Calculations on Cs₄PrDy₂BiSeS₇ in Cm, #8 (gap: G0W0, wavelength: 193, period: 100, width: 30, height: 150) with Meep, on r²SCAN with the gap of G₀W₀@r²SCAN yield a wire-grid extinction ratio (ER) at λ = 193 nm of 27.5 dB and a transmission of the wire grid at 193 nm of 28 %. Calculations on spinel Sn3N4 in Fd-3m (gap: HSE06, wavelength: 193, period: 100, width: 30, height: 100) with Meep, on r²SCAN+rVV10 with the gap of HSE06 yield a wire-grid extinction ratio (ER) at λ = 193 nm of 21.6 dB and a transmission of the wire grid at 193 nm of 32 %.